Calculated properties

When CoMnTiSi in F-43m, No. 216 is calculated with HSE06, the optical dielectric constant is 20.4, the optical refractive index is 4.51, the Δn is 0.000, the reflectivity below the band gap is 0.406 and the high-frequency polarizability α∞ is 9.46 Å³ per formula unit.
We ran r2SCAN on Nb2Sr6O11 in P1, No. 1 and found that its optical dielectric constant is 3.75, its ionic dielectric constant is 12.4, its optical refractive index is 1.94, its Δn is 0.022, its reflectivity below the band gap is 0.102 and its high-frequency polarizability α∞ is 33.4 Å³ per formula unit.